Computed values

crystal, symmetry, system, functional, remark, result
InCuTe2, P-421m, lattice fixed to that of ScCuTe2, DFT-HSE06, -, density of states within about 0.4 eV of the Fermi level 0.320 states/eV per atom; highest zone-centre vibration of the computed cell 167.4 cm⁻¹
silver thioarsenate, I-42m, -, SevenNet-0 (machine-learned potential), -, shear modulus (Hill average) 7.84 GPa; Young's modulus (Hill average) 22.30 GPa; elastic constant C11 57.28 GPa; elastic constant C12 46.51 GPa; elastic constant C13 43.49 GPa; elastic constant C33 52.56 GPa
Cr2Mn4Zn3N3, C2/c, -, DFT-r2SCAN, -, mean Bader charge (Cr) 1.04 e; mean Bader charge (Mn) 0.89 e; mean Bader charge (Zn) -0.30 e; mean Bader charge (N) -1.58 e
Rb2PdAgF6, Fm-3m, -, DFT-HSE06, -, formation energy -1.92 eV/atom
Ca2Fe3Sb(PO4)6, R3, -, r2SCAN+U, -, elastic constant (C11) 176 GPa; elastic constant (C12) 55.4 GPa; elastic constant (C13) 79.7 GPa; elastic constant (C33) 198 GPa; elastic constant (C44) 55.0 GPa; elastic constant (C14) -2.9 GPa
K5NaCl6, C2/m, -, r2SCAN+rVV10, -, hole mass (at 2° from [101]) 3.7 m_e; hole mass (along b) 3.9 m_e; hole mass (at 2° from [10−1]) 4.0 m_e
FeCo6Al5, Cmmm, -, DFT-r2SCAN, -, magnetic moment 0.00 μB/atom
Li2ZnSn, Fm-3m, -, HSE06 + spin-orbit coupling, -, undoped conductivity over relaxation time (300 K) 990 ×10¹⁸ per Ω m s; undoped conductivity over relaxation time (600 K) 990 ×10¹⁸ per Ω m s; undoped conductivity over relaxation time (900 K) 990 ×10¹⁸ per Ω m s
Mg2Au, Pnma, -, DFT-r2SCAN, -, theoretical band gap 0.00 eV
Cd2SnSiAs4, I-4, -, HSE06 + spin-orbit coupling, -, undoped conductivity over relaxation time (600 K) 0.00057 ×10¹⁸ per Ω m s; undoped conductivity over relaxation time (900 K) 0.020 ×10¹⁸ per Ω m s
Hf3ZrO8, P-1, "vacancy on the O sublattice (VO), 2i site at (0.43, 0.35, 0.83), under the growth conditions most favorable for the defect", r2SCAN with HSE06 band edges, further charges may be stable, formation energy with Fermi level in mid gap -0.69 eV
Be12SiB6, Cm, -, DFT-r2SCAN, -, volume 7.9 Å³/atom